Computed values

crystal & space group & case & method & lowest ω_opt(Γ) (< 0 if imaginary) [cm^-1] \\
\hline
W2TaMo & P4/mmm & - & PET-OMat-S (machine-learned potential) & 141.6 \\
AgPt & R-3m & at the lattice parameters of PtCu & r2SCAN & 131.2 \\